Computed values

According to r2SCAN+rVV10 with HSE06 band edges, a Mg self-interstitial in Mg₂ZnTe₃ (space group Cc, #9) has a number of unpaired spins in charge state +2 of 0.00, a number of unpaired spins in charge state +1 of 1 and a number of unpaired spins in charge state 0 of 0.00.
At the r2SCAN with HSE06 band edges level, an O self-interstitial in anatase (TiO₂) (remark: further charges may be stable) shows a number of unpaired spins in charge state +3 of 1, a number of unpaired spins in charge state 0 of 0.00 and a number of unpaired spins in charge state -2 of 0.00.
According to r2SCAN with HSE06 band edges, Sc vacancy in SrSc2F8 (space group C2/m) (remark: further charges may be stable) has a number of unpaired spins in charge state +2 of 3, a number of unpaired spins in charge state +1 of 2, a number of unpaired spins in charge state -2 of 1 and a number of unpaired spins in charge state -3 of 0.00.
At the r2SCAN with HSE06 band edges level, Cu on Mg's site in rock-salt MgS (space group Fm-3m) shows a number of unpaired spins in charge state 0 of 1 and a number of unpaired spins in charge state -1 of 0.00.
At the r2SCAN with HSE06 band edges level, a Mo vacancy in monoclinic double perovskite Sr₂CaMoO₆ shows a number of unpaired spins in charge state -4 of 0.00 and a number of unpaired spins in charge state -6 of 0.00.
At the r2SCAN with HSE06 band edges level, La on the Sr site in Sr₄AlNbO₈ (space group P2₁/c, #14) (Wyckoff position 4e at (0.21, 0.22, 0.55)) (remark: further charges may be stable) shows a number of unpaired spins in charge state +1 of 0.00 and a number of unpaired spins in charge state 0 of 1.
According to r2SCAN with HSE06 band edges, Be on the Al site in AlN (space group F-43m, #216) (remark: further charges may be stable) has a number of unpaired spins in charge state 0 of 1 and a number of unpaired spins in charge state -1 of 0.00.
According to r2SCAN with HSE06 band edges, N on the O site in MgAl₂O₄ (space group Cmcm, #63) (site at 0 0 0, multiplicity 4, Wyckoff letter a) (remark: further charges may be stable) has a number of unpaired spins in charge state 0 of 1 and a number of unpaired spins in charge state -1 of 0.00.